Computed values

SrSb₂F₁₂ (No. 2), point defect O(F), 2i position, fractional coordinates 0.44, 0.79, 0.09 | r2SCAN+rVV10 with HSE06 band edges | emission width at 300 K (hole capture at charge -1) 0.79 eV
MgZn3S4 (I-42m), S on Zn's site, site 4d at 0 0.5 0.25 | r2SCAN with HSE06 band edges (remark: further charges may be stable) | emission width at 300 K (hole capture at charge -1) 0.51 eV
Al₃BC₃ (No. 185), point defect V(B), 4b position, fractional coordinates 1/3, 2/3, 0.26 | r2SCAN with HSE06 band edges (remark: further charges may be stable) | emission width at 300 K (hole capture at charge -1) 0.48 eV
Tl₂GeSe₃ (No. 2), point defect Ge(Se), 2i position, fractional coordinates 0.48, 0.6, 0.74 | r2SCAN+rVV10 with HSE06 band edges (remark: further charges may be stable) | emission width at 300 K (electron capture at charge +1) 0.27 eV
LiSbF₆ (No. 148), point defect Hᵢ | r2SCAN with HSE06 band edges | emission width at 300 K (hole capture at charge 0) 1.01 eV
InAl7N8 (Cm), N on Al's site, site 4b at 0.34 0.25 0.18 | HSE06 (remark: further charges may be stable) | emission width at 300 K (hole capture at charge -1) 0.70 eV
Ca₅MgTe₆ (No. 12), point defect Al(Mg) | r2SCAN+rVV10 with HSE06 band edges | emission width at 300 K (hole capture at charge 0) 0.31 eV
Sr₂Zn₂O₂SeS (No. 156), point defect N(O), 1c site (2/3, 1/3, 0.43) | r2SCAN with HSE06 band edges | emission width at 300 K (hole capture at charge -1) 0.43 eV
Sr6CaZr(BO3)6 (R-3), N on O's site, site 18f at 0.04 0.16 0.38 | r2SCAN with HSE06 band edges | emission width at 300 K (electron capture at charge 0) 0.80 eV
stibnite Sb₂S₃, point defect P(S), Wyckoff site 4c, atomic coordinates 0.38, 0.25, 0.56 | r2SCAN+rVV10 with HSE06 band edges | emission width at 300 K (electron capture at charge 0) 0.37 eV
In₆WO₁₂ (No. 148), point defect Hᵢ | r2SCAN with HSE06 band edges (remark: further charges may be stable) | emission width at 300 K (hole capture at charge 0) 0.65 eV
CdGa₄Sb₄Se (No. 160), point defect V(Se) | r2SCAN+rVV10 with HSE06 band edges | emission width at 300 K (hole capture at charge -1) 0.30 eV
tetragonal GeO₂, point defect S(O) | HSE06 | emission width at 300 K (electron capture at charge +1) 0.65 eV
ordered Mg₀.₅Cd₀.₅Te (No. 122), point defect V(Cd) | r2SCAN+rVV10 with HSE06 band edges | emission width at 300 K (electron capture at charge -1) 0.37 eV
ZnO, point defect V(Zn) | HSE06 | emission width at 300 K (electron capture at charge -1) 0.45 eV
Sr₃Ga₃SbSi₂O₁₄ (No. 150), point defect W(Sb) | r2SCAN with HSE06 band edges | emission width at 300 K (hole capture at charge 0) 0.74 eV
Ag₂GeS₃ (No. 36), vanadium-on-germanium substitution | r2SCAN with HSE06 band edges | emission width at 300 K (electron capture at charge +1) 0.26 eV
Ba₂HfO₄ (No. 139), point defect Nb(Hf) | r2SCAN with HSE06 band edges | emission width at 300 K (hole capture at charge 0) 0.69 eV
Ba₂SrTeO₆ (No. 148), point defect Hᵢ | r2SCAN with HSE06 band edges | emission width at 300 K (hole capture at charge -1) 0.72 eV
hexagonal Dy₂O₃, point defect V(O), 1a position with (x, y, z) = (0, 0, 0) | r2SCAN with HSE06 band edges (remark: further charges may be stable) | emission width at 300 K (hole capture at charge 0) 0.56 eV
Ca₂Pt₃O₈ (No. 166), point defect La(Ca) | r2SCAN with HSE06 band edges (remark: further charges may be stable) | emission width at 300 K (hole capture at charge 0) 0.57 eV
bridgmanite (MgSiO₃) (No. 62), point defect V(O), 8d: 0.2, 0.55, 0.7 | r2SCAN with HSE06 band edges | emission width at 300 K (hole capture at charge +1) 0.91 eV
SrSc2O4 (Pnma), Sr vacancy | r2SCAN with HSE06 band edges | emission width at 300 K (electron capture at charge -1) 0.67 eV
Ga₃O₃(PO₄) (No. 160), point defect Al(Ga) | r2SCAN with HSE06 band edges | emission width at 300 K (electron capture at charge +1) 0.78 eV
ZnSnP₁₄ (No. 62), point defect S(P), 8d: 0.14, 0.05, 0.12 | r2SCAN with HSE06 band edges | emission width at 300 K (hole capture at charge 0) 0.43 eV
beta-TeO₃, point defect Cuᵢ | r2SCAN with HSE06 band edges (remark: further charges may be stable) | emission width at 300 K (electron capture at charge +3) 0.56 eV
Tb3CuSnS7 (P6_3, No. 173), Sn-on-Tb antisite defect | r2SCAN with HSE06 band edges | emission width at 300 K (electron capture at charge 0) 0.33 eV
Pb5ZrTi4O15 (Cmm2), Al on Zr's site | r2SCAN with HSE06 band edges (remark: further charges may be stable) | emission width at 300 K (electron capture at charge 0) 0.57 eV
wolframite-type ScTaO₄, point defect Zr(Sc) | r2SCAN with HSE06 band edges | emission width at 300 K (hole capture at charge 0) 0.66 eV
Ba₂CaWO₆ (No. 87), point defect Hᵢ | r2SCAN with HSE06 band edges (remark: further charges may be stable) | emission width at 300 K (hole capture at charge 0) 0.67 eV